1. Fr₂VCl₆ in I4/mmm: r2SCAN+SOC orbital moment per V atom (M ∥ c) -0.015 Bohr magnetons, vanadium orbital moment m_orb for S ∥ a -0.016 Bohr magnetons
2. Fe₅Pd₆Au in Immm: r2SCAN+SOC gold orbital moment m_orb for S ∥ a 0.035 Bohr magnetons
3. CsCrF₃ in I4/mcm: r2SCAN+SOC chromium orbital moment m_orb for S ∥ a -0.022 Bohr magnetons
4. Ag2MnAuCl8 in P-1: r2SCAN+SOC Ag orbital moment for magnetization along [−0.64 1 −0.16] 0.005 Bohr magnetons
5. MoFe2 Laves phase in P63/mmc: r2SCAN+SOC orbital moment per Mo atom (M ∥ c) -0.010 Bohr magnetons, molybdenum orbital moment m_orb for S ∥ a -0.015 Bohr magnetons
6. Cr₂ZrTe₄ in C2/m: r2SCAN+SOC μ_orb of Zr (spins ∥ b) -0.015 Bohr magnetons
7. SrAgF6 in P-1: r2SCAN+SOC Ag orbital moment for magnetization along [1 0.84 0.59] 0.005 Bohr magnetons, Ag orbital moment for magnetization along [1 −0.27 −0.43] 0.061 Bohr magnetons
8. Y₂FeNi in Amm2: r2SCAN+SOC orbital moment per Ni atom (M ∥ c) 0.040 Bohr magnetons, μ_orb of Ni (spins ∥ b) 0.031 Bohr magnetons
9. VNi₂Ru in P4/mmm: r2SCAN+SOC orbital moment per V atom (M ∥ c) -0.007 Bohr magnetons, orbital moment per Ni atom (M ∥ c) 0.025 Bohr magnetons, vanadium orbital moment m_orb for S ∥ a -0.004 Bohr magnetons, nickel orbital moment m_orb for S ∥ a 0.021 Bohr magnetons
10. CrMn6GaN2 in P4/mmm: r2SCAN+SOC orbital moment per N atom (M ∥ c) -0.002 Bohr magnetons, nitrogen orbital moment m_orb for S ∥ a -0.001 Bohr magnetons
11. Sc₂CoZn₃ in R3̄m: r2SCAN+SOC orbital moment per Sc atom (M ∥ c) -0.004 Bohr magnetons, orbital moment per Co atom (M ∥ c) 0.058 Bohr magnetons, scandium orbital moment m_orb for S ∥ a -0.002 Bohr magnetons, cobalt orbital moment m_orb for S ∥ a 0.070 Bohr magnetons
12. CsNa₂MnO₄ in I4̄2m: r2SCAN+SOC orbital moment per Mn atom (M ∥ c) -0.022 Bohr magnetons
13. RbYVCl₆ in P3̄1c: r2SCAN+SOC orbital moment per V atom (M ∥ c) -0.024 Bohr magnetons, orbital moment μ_L of V with magnetisation parallel to [1 1̄ 0] -0.024 Bohr magnetons
14. TiCo₄Sn in F4̄3m: r2SCAN+SOC titanium orbital moment m_orb for S ∥ a -0.022 Bohr magnetons, cobalt orbital moment m_orb for S ∥ a 0.079 Bohr magnetons
15. Zr₅CrSb₂ in I4/mcm: r2SCAN+SOC orbital moment per Cr atom (M ∥ c) -0.045 Bohr magnetons, chromium orbital moment m_orb for S ∥ a -0.036 Bohr magnetons
16. NbVFe₂ in P4/mmm: r2SCAN+SOC orbital moment per V atom (M ∥ c) -0.020 Bohr magnetons, niobium orbital moment m_orb for S ∥ a -0.007 Bohr magnetons, vanadium orbital moment m_orb for S ∥ a -0.024 Bohr magnetons, iron orbital moment m_orb for S ∥ a 0.046 Bohr magnetons